{"compound": "Rb₂TcBr₄F₂", "space_group": "C2/m", "method": "r2SCAN+rVV10", "hull distance [meV/atom]": 47, "cohesive energy per atom [eV per atom]": 3.58, "volumetric mass density [g/cc]": 4.15}